Within r2SCAN with HSE06 band edges, a vacant Te site in Cu2MgSiTeSe3 (space group No. 8) (under the most favorable growth conditions for the defect) (remark: further charges may be stable) is found to have a defect formation energy with E_F halfway between the VBM and CBM of 2.22 eV.

Within r2SCAN with HSE06 band edges, a vacant O site in LiCl·H2O (space group No. 63) (under the most favorable growth conditions for the defect) (remark: further charges may be stable) is found to have a defect formation energy with E_F halfway between the VBM and CBM of 1.82 eV.

A F atom occupying a S lattice site in Cu2MgSiTe3S (space group No. 8) (under the most favorable growth conditions for the defect) was studied in r2SCAN+rVV10 with HSE06 band edges, where its defect formation energy with E_F halfway between the VBM and CBM equals 2.13 eV.

Within r2SCAN with HSE06 band edges, K on Ba's site in Ba2In2O5 (space group Ima2) (in the growth that favours it most) (remark: further charges may be stable) is found to have a defect formation energy with E_F halfway between the VBM and CBM of 0.97 eV.

Within r2SCAN+rVV10 with HSE06 band edges, a vacant Cd site in Ag2CdSnSeS3 (space group No. 8) (under the most favorable growth conditions for the defect) (remark: further charges may be stable) is found to have a defect formation energy with E_F halfway between the VBM and CBM of 1.61 eV.

O vacancy in SrVO2(SeO3)F (space group Pbca) (site 8c at 0.13 0.61 0.39, in the growth that favours it most) was studied in r2SCAN with HSE06 band edges (remark: further charges may be stable), where its defect formation energy with E_F halfway between the VBM and CBM equals 1.17 eV.

C on Sb's site in K2AgSb (space group Cmcm) (in the growth that favours it most) was studied in r2SCAN+rVV10 with HSE06 band edges, where its defect formation energy with E_F halfway between the VBM and CBM equals 4.16 eV.

Antisite S on the W sublattice in W3Se4S2 (space group No. 187) (2h site at (1/3, 2/3, 0.32), under growth conditions most favorable to the defect) was studied in r2SCAN+rVV10 with HSE06 band edges (remark: further charges may be stable; The perfect crystal gains by a distortion that a defect or a carrier set off in another calculation, so it is probably unstable at 0 K, and these numbers are for the undistorted form), where its defect formation energy with E_F halfway between the VBM and CBM equals 3.70 eV.

Within r2SCAN with HSE06 band edges, a Dy atom occupying a Cu lattice site in copper zinc aluminum sulfide (CuZn2AlS4) (space group No. 121) (under the most favorable growth conditions for the defect) (remark: further charges may be stable) is found to have a defect formation energy with E_F halfway between the VBM and CBM of 3.00 eV.

Within r2SCAN with HSE06 band edges, a Bi atom occupying a Pb lattice site in PX-phase PbTiO3 (under the most favorable growth conditions for the defect) (remark: further charges may be stable) is found to have a defect formation energy with E_F halfway between the VBM and CBM of -0.44 eV.

Within r2SCAN with HSE06 band edges, F on S's site in CaZnOS (space group P63mc) (in the growth that favours it most) (remark: further charges may be stable) is found to have a defect formation energy with E_F halfway between the VBM and CBM of 1.59 eV.

A H interstitial defect in Cu2ZnSnSeS3 (space group No. 1) (under the most favorable growth conditions for the defect) was studied in r2SCAN with HSE06 band edges, where its defect formation energy with E_F halfway between the VBM and CBM equals 1.50 eV.

A F atom occupying a Se lattice site in Ag3PSe4 (space group No. 31) (Wyckoff position 4b at (0.23, 0.64, 0.5), most favourable chemical potential limit for the defect) was studied in r2SCAN with HSE06 band edges, where its defect formation energy with E_F halfway between the VBM and CBM equals 1.15 eV.

Cu on Mg's site in MgSe2O5 (space group Pbcn) (in the growth that favours it most) was studied in r2SCAN with HSE06 band edges (remark: further charges may be stable), where its defect formation energy with E_F halfway between the VBM and CBM equals 0.40 eV.

Within r2SCAN with HSE06 band edges, a native H interstitial in CsOH (space group No. 62) (under the most favorable growth conditions for the defect) is found to have a defect formation energy with E_F halfway between the VBM and CBM of 0.33 eV.

Ti on Zn's site in LiNbO3-type ZnTiO3 (space group R3c) (in the growth that favours it most) was studied in r2SCAN with HSE06 band edges (remark: further charges may be stable), where its defect formation energy with E_F halfway between the VBM and CBM equals -1.70 eV.

Within r2SCAN+rVV10 with HSE06 band edges, a vacant S site in InSb2S4Cl (space group No. 12) (4i site, fractional coordinates 0.04, 0, 0.22, growth regime where this defect forms most readily) (remark: further charges may be stable) is found to have a defect formation energy with E_F halfway between the VBM and CBM of 0.97 eV.

P vacancy in LaSiP3 (space group P21/c) (site 4e at 0.32 0.71 0.74, in the growth that favours it most) was studied in r2SCAN with HSE06 band edges (remark: further charges may be stable), where its defect formation energy with E_F halfway between the VBM and CBM equals 1.62 eV.

Within r2SCAN+rVV10 with HSE06 band edges, a Cl atom occupying a Se lattice site in β-GaSe (under the most favorable growth conditions for the defect) is found to have a defect formation energy with E_F halfway between the VBM and CBM of 1.21 eV.

Within r2SCAN with HSE06 band edges, a vacant O site in t-LaNbO4 (under the most favorable growth conditions for the defect) is found to have a defect formation energy with E_F halfway between the VBM and CBM of 0.25 eV.

A vacant Se site in ordered Hg0.5Zn0.5Se (space group No. 33) (under growth conditions most conducive to the defect, on the 4a site at (0.1, 0.14, 0.61)) was studied in r2SCAN+rVV10 with HSE06 band edges (remark: further charges may be stable), where its defect formation energy with E_F halfway between the VBM and CBM equals 1.47 eV.

Within r2SCAN+rVV10 with HSE06 band edges, antisite Ga on the Sr sublattice in Sr2GaSiP (space group No. 11) (2e site at (0.18, 0.25, 0.4), most favorable growth conditions for the defect) is found to have a defect formation energy with E_F halfway between the VBM and CBM of 2.16 eV.

A Sb atom occupying a Sn lattice site in silver beryllium tin selenide (Ag2BeSnSe4) (space group No. 82) (under the most favorable growth conditions for the defect) was studied in r2SCAN+rVV10 with HSE06 band edges, where its defect formation energy with E_F halfway between the VBM and CBM equals 0.75 eV.

An Al atom occupying a Mg lattice site in chalcopyrite MgSiP2 (space group No. 122) (under the most favorable growth conditions for the defect) was studied in r2SCAN with HSE06 band edges (remark: further charges may be stable), where its defect formation energy with E_F halfway between the VBM and CBM equals 0.04 eV.